Simulation summary

| Compound | Symmetry | Functional | Calculated direct band gap [eV] | Calculated band gap in the presence of spin-orbit coupling [eV] | ρ [g cm⁻³] | Energy above the convex hull of competing phases [meV atom⁻¹] |
|---|---|---|---|---|---|---|
| AgTiNS | #59 | r2SCANh | 1.27 | 1.19 | 5.70 | 12 |